Calculated properties

DFT (r2SCAN) gives cubic Laves phase YFe₂(100) surface (terminated by half a plane of Y, with 2 Fe beneath) a vacuum work function of 3.15 eV.

DFT (r2SCAN) gives In₂TeO₆ (indium tellurate) (P321, #150) (for T = 300 K) a κL of 8.3 W m⁻¹ K⁻¹, a κL (isotopically pure) of 8.4 W m⁻¹ K⁻¹, a polycrystalline lattice thermal conductivity (100 nm grain size) of 4.3 W m⁻¹ K⁻¹, a lattice thermal diffusivity αL of 3.3 mm²/s, a CV of 2.50 MJ/(m³ K) and a heat-capacity-weighted anharmonic phonon linewidth as a percentage of frequency of 1.2.